Compound; Space group; Functional; Result
Y2PtCu; P21/m; r2SCAN; "energy above hull 0.0 meV/atom; cohesive energy 5.29 eV/atom; states at Fermi level 0.58 per eV per atom; unenhanced Sommerfeld coefficient 5.48 mJ/(mol K²); density 8.29 g/cm³; formation energy with spin-orbit coupling -0.830 eV/atom"
Ba2AgGe3; Fddd; r2SCAN; "energy above hull 0.0 meV/atom; cohesive energy 3.72 eV/atom; states at Fermi level 0.06 per eV per atom; unenhanced Sommerfeld coefficient 0.84 mJ/(mol K²); density 5.92 g/cm³"
Sr₃P₂S₈; R3̄c; r²SCAN+rVV10; "vibrational entropy (50 K) 51 J/(mol K); vibrational entropy (100 K) 139 J/(mol K); vibrational entropy (200 K) 285 J/(mol K); vibrational entropy (298 K) 391 J/(mol K); vibrational entropy (600 K) 602 J/(mol K); vibrational entropy (1000 K) 763 J/(mol K)"
CaBi₆O₂₀P₄; P1̄; r2SCAN; "isochoric heat capacity (50 K) 136 J/(mol K); isochoric heat capacity (100 K) 282 J/(mol K); isochoric heat capacity (200 K) 456 J/(mol K); isochoric heat capacity (298 K) 558 J/(mol K); isochoric heat capacity (600 K) 691 J/(mol K); isochoric heat capacity (1000 K) 741 J/(mol K)"